[r2SCAN] AlGaScN3 (space group P-3m1) (remark: doubtful): lattice thermal conductivity along the c axis at 300 K = 5.462 W/(m K)
[r2SCAN] Zn2HgS2Te (space group P3m1) (remark: doubtful): lattice thermal conductivity along the c axis at 300 K = 1.308 W/(m K)